When orthorhombic Hf3TiNb2CoSb2 (space group Amm2) is calculated with r2SCAN+rVV10, the volume of the unit cell is 340.5 Å³ and the number of atoms in the cell is 18.
We ran rev-vdW-DF2 on tetragonal tungsten trisulfide (WS3) (space group P4/ncc) and found that its volume of the unit cell (16 atoms) is 386.9 Å³.
When W5Si3-type pentavanadium trisilicide is calculated with vdW-DF2, the volume of the unit cell is 436.5 Å³, the number of atoms in the cell is 32 and the volume per atom is 13.64 Å³.
We ran DFT (PBE) on hexagonal CaZn5 (space group P6/mmm) and found that its volume of the unit cell (6 atoms) is 100.6 Å³.
When rhombohedral InGaSb2 (space group R-3m) is calculated with PET-MAD-S 1.6 (machine-learned potential), the volume of the unit cell (hexagonal axes) is 309.3 Å³, the number of atoms in the cell is 12 and the volume per atom is 25.78 Å³.
When orthorhombic InGa2P3 (space group Imm2) is calculated with DFT (r2SCAN), the volume of the unit cell is 263.1 Å³ and the number of atoms in the cell is 12.
When orthorhombic ScGa2 (space group Cmcm) is calculated with hybrid DFT (HSE06), the volume of the unit cell (Z = 4) is 222.4 Å³.
When VFeAs2 (space group Pmc21) is calculated with DFT (r2SCAN), the volume of the unit cell is 124.0 Å³ and the number of formula units Z is 2.
When rhombohedral Cs3Ag3Sb2 (space group R-3m) is calculated with DFT (PBEsol), the volume of the unit cell (hexagonal axes, 24 atoms) is 854.7 Å³.
We ran hybrid DFT (HSE06) on tetragonal tungsten mononitride (WN) (space group I41md) and found that its volume of the unit cell is 80.19 Å³ and its number of formula units Z is 4.
When Rb2LiInF6 (space group Fm-3m) is calculated with N12, the volume of the unit cell is 588.5 Å³ and the number of atoms in the cell is 40.
When rhombohedral Y2Fe14Co3 (space group R-3m) is calculated with DFT (r2SCAN), the volume of the unit cell (hexagonal axes) is 775.2 Å³ and the number of formula units Z is 3.
We ran DFT (PBEsol) on tetragonal VRuGa (space group I4mm) and found that its volume of the unit cell is 79.88 Å³ and its number of formula units Z is 2.
When orthorhombic Hf3NbPd8 (space group Immm) is calculated with DFT (r2SCAN), the volume of the unit cell (24 atoms) is 398.3 Å³.
When cubic Al4AsSb3 (space group P-43m) is calculated with PET-OMAD-S+D3(BJ) (machine-learned potential), the volume of the unit cell is 213.0 Å³ and the number of formula units Z is 1.
When tetragonal TiFeNi2 (space group P4/mmm) is calculated with DFT (r2SCAN), the volume of the unit cell is 47.04 Å³ and the number of atoms in the cell is 4.
We ran DFT (r2SCAN) on tetragonal KBe4P3 (space group P4/mmm) and found that its volume of the unit cell is 125.7 Å³, its number of atoms in the cell is 8 and its volume per atom is 15.71 Å³.
When SrLaPd4Si4 (space group P4/mmm) is calculated with DFT (r2SCAN), the volume of the unit cell is 183.9 Å³ and the number of atoms in the cell is 10.
We ran DFT (PBEsol) on tetragonal Sr2CdTeS6 (space group I4/m) and found that its volume of the unit cell (20 atoms) is 483.7 Å³ and its volume per atom is 24.18 Å³.
We ran PBE+U on KGdAsP (space group P212121) and found that its volume of the unit cell is 463.7 Å³ and its number of atoms in the cell is 16.
When rhombohedral Co18Ni14IrCu11 (space group R3m) is calculated with DFT (r2SCAN), the volume of the unit cell (hexagonal axes) is 1440 Å³ and the number of atoms in the cell is 132.
We ran rVV10 on monoclinic ZrSnSe4 (space group P2/m) and found that its volume of the unit cell is 161.0 Å³, its number of atoms in the cell is 6 and its volume per atom is 26.83 Å³.
When triclinic Sr2FeTeO6 (space group P-1) is calculated with r2SCAN+U, the volume of the unit cell (10 atoms) is 128.2 Å³ and the volume per atom is 12.82 Å³.
We ran DFT (PBEsol) on monoclinic Ba2CdB2O6 (space group C2/m) and found that its volume of the unit cell (22 atoms) is 294.4 Å³.